DFT results

Task: estimate the LDA (VWN) result for Ca6AlFeO2 in Fm-3m (remark: doubtful: it includes the strain energy of another functional's geometry).
Answer: ΔE_mix vs. Pm-3m Ca3AlO and Pm-3m Ca3FeO 15.30 meV per atom